[r2SCAN] PbBAsO5 in P31, at 300 K: isotope-pure lattice thermal conductivity (LTC) = 1.2 W/(m K), lattice thermal conductivity at a crystallite size of 100 nm = 1.1 W/(m K), heat capacity at constant volume (C_v) = 2.18 MJ/(m³ K)